Simulation summary

With r2SCAN+U, we obtain for Cs2ScPu3O12 (space group C2/m) a distance between the nearest plutonium and oxygen atoms of 1.88 Å, a distance between the nearest scandium and oxygen atoms of 2.07 Å and a distance between the nearest cesium and oxygen atoms of 3.33 Å.